Computed values

We ran DFT (r2SCAN) on cubic TaMnCoAl (space group F$\bar{4}$3m) and found that its vibrational contribution to the entropy at 50 K is 3.6 J/(mol K), its vibrational contribution to the entropy at 100 K is 20.4 J/(mol K), its vibrational contribution to the entropy at 200 K is 62.0 J/(mol K), its vibrational contribution to the entropy at 298 K is 95.2 J/(mol K), its vibrational contribution to the entropy at 600 K is 160.0 J/(mol K) and its vibrational contribution to the entropy at 1000 K is 210.0 J/(mol K). When monoclinic SnIrS (space group P2$_{1}$/c) is calculated with DFT (r2SCAN), the vibrational contribution to the entropy at 50 K is 8.4 J/(mol K), the vibrational contribution to the entropy at 100 K is 28.8 J/(mol K), the vibrational contribution to the entropy at 200 K is 66.0 J/(mol K), the vibrational contribution to the entropy at 298 K is 92.4 J/(mol K), the vibrational contribution to the entropy at 600 K is 142.5 J/(mol K) and the vibrational contribution to the entropy at 1000 K is 180.3 J/(mol K). When hexagonal Zr$_{5}$NiSb$_{3}$ (space group P6$_{3}$/mcm) is calculated with DFT (r2SCAN), the vibrational contribution to the entropy at 50 K is 27.9 J/(mol K), the vibrational contribution to the entropy at 100 K is 105.3 J/(mol K), the vibrational contribution to the entropy at 200 K is 232.2 J/(mol K), the vibrational contribution to the entropy at 298 K is 315.9 J/(mol K), the vibrational contribution to the entropy at 600 K is 468.9 J/(mol K) and the vibrational contribution to the entropy at 1000 K is 582.3 J/(mol K). We ran DFT (r2SCAN) on rhombohedral ZnGeF$_{6}$ (space group R$\bar{3}$) and found that its vibrational contribution to the entropy at 50 K is 12.0 J/(mol K), its vibrational contribution to the entropy at 100 K is 45.6 J/(mol K), its vibrational contribution to the entropy at 200 K is 116.8 J/(mol K), its vibrational contribution to the entropy at 298 K is 176.0 J/(mol K), its vibrational contribution to the entropy at 600 K is 299.2 J/(mol K) and its vibrational contribution to the entropy at 1000 K is 397.6 J/(mol K). When Na2TeBr6 (space group R-3) is calculated with r²SCAN+rVV10, the vibrational contribution to the entropy at 50 K is 79.2 J/(mol K), the vibrational contribution to the entropy at 100 K is 180.9 J/(mol K), the vibrational contribution to the entropy at 200 K is 317.7 J/(mol K), the vibrational contribution to the entropy at 298 K is 404.1 J/(mol K), the vibrational contribution to the entropy at 600 K is 558.0 J/(mol K) and the vibrational contribution to the entropy at 1000 K is 672.3 J/(mol K). We ran r²SCAN+U on monoclinic Ge$_{2}$V$_{2}$O$_{7}$ (space group C2/c) and found that its vibrational contribution to the entropy at 50 K is 13 J/(mol K), its vibrational contribution to the entropy at 100 K is 51 J/(mol K), its vibrational contribution to the entropy at 200 K is 130 J/(mol K), its vibrational contribution to the entropy at 298 K is 200 J/(mol K), its vibrational contribution to the entropy at 600 K is 358 J/(mol K) and its vibrational contribution to the entropy at 1000 K is 488 J/(mol K). We ran r²SCAN+U on Ni3TeO6 (space group R3) and found that its vibrational contribution to the entropy at 50 K is 6 J/(mol K), its vibrational contribution to the entropy at 100 K is 32 J/(mol K), its vibrational contribution to the entropy at 200 K is 104 J/(mol K), its vibrational contribution to the entropy at 298 K is 170 J/(mol K), its vibrational contribution to the entropy at 600 K is 319 J/(mol K) and its vibrational contribution to the entropy at 1000 K is 440 J/(mol K). We ran DFT (r2SCAN) on cubic Li$_{2}$CuSb (space group F$\bar{4}$3m) and found that its vibrational contribution to the entropy at 50 K is 13.6 J/(mol K), its vibrational contribution to the entropy at 100 K is 41.6 J/(mol K), its vibrational contribution to the entropy at 200 K is 88.8 J/(mol K), its vibrational contribution to the entropy at 298 K is 123.2 J/(mol K), its vibrational contribution to the entropy at 600 K is 189.2 J/(mol K) and its vibrational contribution to the entropy at 1000 K is 239.6 J/(mol K). We ran r²SCAN+rVV10 on C4H3AgN2O (space group P21/c) and found that its vibrational contribution to the entropy at 50 K is 23 J/(mol K), its vibrational contribution to the entropy at 100 K is 55 J/(mol K), its vibrational contribution to the entropy at 200 K is 108 J/(mol K), its vibrational contribution to the entropy at 298 K is 150 J/(mol K), its vibrational contribution to the entropy at 600 K is 256 J/(mol K) and its vibrational contribution to the entropy at 1000 K is 362 J/(mol K). We ran DFT (r2SCAN) on alpha-Bi$_{2}$Mo$_{3}$O$_{12}$ and found that its vibrational contribution to the entropy at 50 K is 44 J/(mol K), its vibrational contribution to the entropy at 100 K is 124 J/(mol K), its vibrational contribution to the entropy at 200 K is 270 J/(mol K), its vibrational contribution to the entropy at 298 K is 388 J/(mol K), its vibrational contribution to the entropy at 600 K is 638 J/(mol K) and its vibrational contribution to the entropy at 1000 K is 843 J/(mol K). When trigonal EuCrTeO$_{6}$ (space group P$\bar{3}$1c) is calculated with DFT (r2SCAN), the vibrational contribution to the entropy at 50 K is 11.7 J/(mol K), the vibrational contribution to the entropy at 100 K is 41.4 J/(mol K), the vibrational contribution to the entropy at 200 K is 108.0 J/(mol K), the vibrational contribution to the entropy at 298 K is 167.4 J/(mol K), the vibrational contribution to the entropy at 600 K is 300.6 J/(mol K) and the vibrational contribution to the entropy at 1000 K is 409.5 J/(mol K). When monoclinic K$_{4}$P$_{2}$S$_{6}$·4H$_{2}$O (space group P2$_{1}$/c) is calculated with DFT (r2SCAN), the vibrational contribution to the entropy at 50 K is 67 J/(mol K), the vibrational contribution to the entropy at 100 K is 192 J/(mol K), the vibrational contribution to the entropy at 200 K is 398 J/(mol K), the vibrational contribution to the entropy at 298 K is 552 J/(mol K), the vibrational contribution to the entropy at 600 K is 866 J/(mol K) and the vibrational contribution to the entropy at 1000 K is 1123 J/(mol K). When orthorhombic Cs$_{2}$MgCl$_{4}$ (space group Pnma) is calculated with r²SCAN+rVV10, the vibrational contribution to the entropy at 50 K is 74.9 J/(mol K), the vibrational contribution to the entropy at 100 K is 153.3 J/(mol K), the vibrational contribution to the entropy at 200 K is 253.4 J/(mol K), the vibrational contribution to the entropy at 298 K is 317.1 J/(mol K), the vibrational contribution to the entropy at 600 K is 436.1 J/(mol K) and the vibrational contribution to the entropy at 1000 K is 524.3 J/(mol K). We ran DFT (r2SCAN) on rhombohedral ZrTa(PO$_{4}$)$_{3}$ (space group R3c) and found that its vibrational contribution to the entropy at 50 K is 24 J/(mol K), its vibrational contribution to the entropy at 100 K is 78 J/(mol K), its vibrational contribution to the entropy at 200 K is 190 J/(mol K), its vibrational contribution to the entropy at 298 K is 287 J/(mol K), its vibrational contribution to the entropy at 600 K is 512 J/(mol K) and its vibrational contribution to the entropy at 1000 K is 707 J/(mol K). When hexagonal Na$_{6}$CoSe$_{4}$ (space group P6$_{3}$mc) is calculated with DFT (r2SCAN), the vibrational contribution to the entropy at 50 K is 52 J/(mol K), the vibrational contribution to the entropy at 100 K is 156 J/(mol K), the vibrational contribution to the entropy at 200 K is 314 J/(mol K), the vibrational contribution to the entropy at 298 K is 416 J/(mol K), the vibrational contribution to the entropy at 600 K is 604 J/(mol K) and the vibrational contribution to the entropy at 1000 K is 742 J/(mol K). We ran DFT (r2SCAN) on tetragonal Rb$_{2}$ScSi$_{4}$O$_{10}$F (space group I4/m) and found that its vibrational contribution to the entropy at 50 K is 32 J/(mol K), its vibrational contribution to the entropy at 100 K is 101 J/(mol K), its vibrational contribution to the entropy at 200 K is 234 J/(mol K), its vibrational contribution to the entropy at 298 K is 344 J/(mol K), its vibrational contribution to the entropy at 600 K is 592 J/(mol K) and its vibrational contribution to the entropy at 1000 K is 801 J/(mol K). When BaSnTeO6 (space group P312) is calculated with DFT (r2SCAN), the vibrational contribution to the entropy at 50 K is 19.8 J/(mol K), the vibrational contribution to the entropy at 100 K is 56.7 J/(mol K), the vibrational contribution to the entropy at 200 K is 126.9 J/(mol K), the vibrational contribution to the entropy at 298 K is 187.2 J/(mol K), the vibrational contribution to the entropy at 600 K is 320.4 J/(mol K) and the vibrational contribution to the entropy at 1000 K is 429.3 J/(mol K). When PbSb2Te4 (space group R-3m) is calculated with r²SCAN+rVV10, the vibrational contribution to the entropy at 50 K is 72.8 J/(mol K), the vibrational contribution to the entropy at 100 K is 166.6 J/(mol K), the vibrational contribution to the entropy at 200 K is 279.3 J/(mol K), the vibrational contribution to the entropy at 298 K is 347.2 J/(mol K), the vibrational contribution to the entropy at 600 K is 468.3 J/(mol K) and the vibrational contribution to the entropy at 1000 K is 557.2 J/(mol K). When tetragonal Ca$_{4}$BiAsO (space group I4mm) is calculated with DFT (r2SCAN), the vibrational contribution to the entropy at 50 K is 26.6 J/(mol K), the vibrational contribution to the entropy at 100 K is 82.6 J/(mol K), the vibrational contribution to the entropy at 200 K is 173.6 J/(mol K), the vibrational contribution to the entropy at 298 K is 235.9 J/(mol K), the vibrational contribution to the entropy at 600 K is 352.8 J/(mol K) and the vibrational contribution to the entropy at 1000 K is 441.0 J/(mol K). When orthorhombic Ba$_{2}$ZnBi$_{2}$ (space group Ibam) is calculated with r²SCAN+rVV10, the vibrational contribution to the entropy at 50 K is 55.0 J/(mol K), the vibrational contribution to the entropy at 100 K is 121.5 J/(mol K), the vibrational contribution to the entropy at 200 K is 202.0 J/(mol K), the vibrational contribution to the entropy at 298 K is 251.0 J/(mol K), the vibrational contribution to the entropy at 600 K is 337.5 J/(mol K) and the vibrational contribution to the entropy at 1000 K is 401.0 J/(mol K). When KSi2N3 (space group Cmc21) is calculated with DFT (r2SCAN), the vibrational contribution to the entropy at 50 K is 1.2 J/(mol K), the vibrational contribution to the entropy at 100 K is 10.2 J/(mol K), the vibrational contribution to the entropy at 200 K is 40.8 J/(mol K), the vibrational contribution to the entropy at 298 K is 72.0 J/(mol K), the vibrational contribution to the entropy at 600 K is 150.6 J/(mol K) and the vibrational contribution to the entropy at 1000 K is 220.2 J/(mol K). We ran r²SCAN+rVV10 on monoclinic ordered MnSe$_{1.5}$S$_{0.5}$ (space group Pm) and found that its vibrational contribution to the entropy at 50 K is 9.0 J/(mol K), its vibrational contribution to the entropy at 100 K is 30.0 J/(mol K), its vibrational contribution to the entropy at 200 K is 68.1 J/(mol K), its vibrational contribution to the entropy at 298 K is 94.8 J/(mol K), its vibrational contribution to the entropy at 600 K is 144.9 J/(mol K) and its vibrational contribution to the entropy at 1000 K is 182.7 J/(mol K). We ran DFT (r2SCAN) on tetragonal KAg$_{2}$PS$_{4}$ (space group I$\bar{4}$2m) and found that its vibrational contribution to the entropy at 50 K is 55.2 J/(mol K), its vibrational contribution to the entropy at 100 K is 122.4 J/(mol K), its vibrational contribution to the entropy at 200 K is 220.8 J/(mol K), its vibrational contribution to the entropy at 298 K is 289.6 J/(mol K), its vibrational contribution to the entropy at 600 K is 420.8 J/(mol K) and its vibrational contribution to the entropy at 1000 K is 520.8 J/(mol K). We ran r²SCAN+U on monoclinic MnIn$_{2}$F$_{8}$ (space group C2/m) and found that its vibrational contribution to the entropy at 50 K is 25 J/(mol K), its vibrational contribution to the entropy at 100 K is 84 J/(mol K), its vibrational contribution to the entropy at 200 K is 196 J/(mol K), its vibrational contribution to the entropy at 298 K is 284 J/(mol K), its vibrational contribution to the entropy at 600 K is 460 J/(mol K) and its vibrational contribution to the entropy at 1000 K is 596 J/(mol K). When hexagonal CaNiAl$_{9}$ (space group P6$_{3}$/mmc) is calculated with DFT (r2SCAN), the vibrational contribution to the entropy at 50 K is 16 J/(mol K), the vibrational contribution to the entropy at 100 K is 72 J/(mol K), the vibrational contribution to the entropy at 200 K is 194 J/(mol K), the vibrational contribution to the entropy at 298 K is 287 J/(mol K), the vibrational contribution to the entropy at 600 K is 468 J/(mol K) and the vibrational contribution to the entropy at 1000 K is 605 J/(mol K). We ran r²SCAN+U+rVV10 on monoclinic KMgTiCl$_{6}$ (space group C2/c) and found that its vibrational contribution to the entropy at 50 K is 44.1 J/(mol K), its vibrational contribution to the entropy at 100 K is 115.2 J/(mol K), its vibrational contribution to the entropy at 200 K is 231.3 J/(mol K), its vibrational contribution to the entropy at 298 K is 312.3 J/(mol K), its vibrational contribution to the entropy at 600 K is 462.6 J/(mol K) and its vibrational contribution to the entropy at 1000 K is 576.0 J/(mol K). When tetragonal Ba$_{2}$MnZn$_{2}$As$_{2}$O$_{2}$ (space group I4/mmm) is calculated with DFT (r2SCAN), the vibrational contribution to the entropy at 50 K is 35.1 J/(mol K), the vibrational contribution to the entropy at 100 K is 108.9 J/(mol K), the vibrational contribution to the entropy at 200 K is 227.7 J/(mol K), the vibrational contribution to the entropy at 298 K is 308.7 J/(mol K), the vibrational contribution to the entropy at 600 K is 459.9 J/(mol K) and the vibrational contribution to the entropy at 1000 K is 573.3 J/(mol K). When tetragonal Ta$_{2}$Ir$_{2}$InSb (space group I$\bar{4}$2d) is calculated with DFT (r2SCAN), the vibrational contribution to the entropy at 50 K is 19.2 J/(mol K), the vibrational contribution to the entropy at 100 K is 69.6 J/(mol K), the vibrational contribution to the entropy at 200 K is 153.6 J/(mol K), the vibrational contribution to the entropy at 298 K is 208.8 J/(mol K), the vibrational contribution to the entropy at 600 K is 310.8 J/(mol K) and the vibrational contribution to the entropy at 1000 K is 387.0 J/(mol K). When monoclinic BaAl$_{4}$O$_{7}$ (space group C2/c) is calculated with DFT (r2SCAN), the vibrational contribution to the entropy at 50 K is 13 J/(mol K), the vibrational contribution to the entropy at 100 K is 48 J/(mol K), the vibrational contribution to the entropy at 200 K is 127 J/(mol K), the vibrational contribution to the entropy at 298 K is 198 J/(mol K), the vibrational contribution to the entropy at 600 K is 364 J/(mol K) and the vibrational contribution to the entropy at 1000 K is 505 J/(mol K). We ran DFT (r2SCAN) on rhombohedral Hf$_{5}$Al$_{2}$C$_{3}$ (space group R$\bar{3}$m) and found that its vibrational contribution to the entropy at 50 K is 18 J/(mol K), its vibrational contribution to the entropy at 100 K is 73 J/(mol K), its vibrational contribution to the entropy at 200 K is 174 J/(mol K), its vibrational contribution to the entropy at 298 K is 250 J/(mol K), its vibrational contribution to the entropy at 600 K is 405 J/(mol K) and its vibrational contribution to the entropy at 1000 K is 528 J/(mol K). We ran r²SCAN+U on monoclinic SrMoO$_{3}$ (space group P2$_{1}$/m) and found that its vibrational contribution to the entropy at 50 K is 7.5 J/(mol K), its vibrational contribution to the entropy at 100 K is 29.0 J/(mol K), its vibrational contribution to the entropy at 200 K is 74.0 J/(mol K), its vibrational contribution to the entropy at 298 K is 110.5 J/(mol K), its vibrational contribution to the entropy at 600 K is 188.0 J/(mol K) and its vibrational contribution to the entropy at 1000 K is 249.0 J/(mol K). Experimentally, SrMoO3 (Pm-3m) has a standard entropy of 30.7 cal/(mol K) (298 K). We ran DFT (r2SCAN) on tetragonal Li$_{2}$CN$_{2}$ (space group I4/mmm) and found that its vibrational contribution to the entropy at 50 K is 3.0 J/(mol K), its vibrational contribution to the entropy at 100 K is 13.0 J/(mol K), its vibrational contribution to the entropy at 200 K is 42.0 J/(mol K), its vibrational contribution to the entropy at 298 K is 70.0 J/(mol K), its vibrational contribution to the entropy at 600 K is 135.5 J/(mol K) and its vibrational contribution to the entropy at 1000 K is 191.5 J/(mol K).